Ba6PtS5 (space group C2/m), evaluated at temperature T = 300 K
functional: r2SCAN+rVV10
lattice thermal conductivity (a): 3.5 W/(m K)
lattice thermal conductivity (b): 3.3 W/(m K)
lattice thermal conductivity (c): 3.7 W/(m K)

Sr2GeAsN (space group P21/m), evaluated at temperature T = 300 K
functional: r2SCAN meta-GGA
lattice thermal conductivity: 2.6 W/(m K)
isotopically pure lattice thermal conductivity: 2.6 W/(m K)
lattice thermal conductivity in 100 nm grains: 2.0 W/(m K)
lattice thermal diffusivity: 1.6 mm²/s
isochoric heat capacity: 1.60 MJ/(m³ K)
heat capacity weighted anharmonic linewidth percent of frequency: 2.0

Ba2IrTaO6 (space group Fm-3m), evaluated at temperature T = 600 K
functional: r2SCAN meta-GGA
lattice thermal conductivity: 4.9 W/(m K)
isotopically pure lattice thermal conductivity: 5.0 W/(m K)
lattice thermal conductivity in 100 nm grains: 4.1 W/(m K)
lattice thermal diffusivity: 1.7 mm²/s
isochoric heat capacity: 2.91 MJ/(m³ K)
heat capacity weighted anharmonic linewidth percent of frequency: 3.3

alpha-Zr (space group P63/mmc), at 600 K
functional: r2SCAN meta-GGA
remark: metallic, and in good metals electrons carry most of the heat; by r2SCAN, their part is 17 W/(m K) at 300 K; the lattice part leaves out scattering by electrons, so may be too high
lattice thermal conductivity (a): 6.2 W/(m K)
lattice thermal conductivity (b): 6.2 W/(m K)
lattice thermal conductivity (c): 5.7 W/(m K)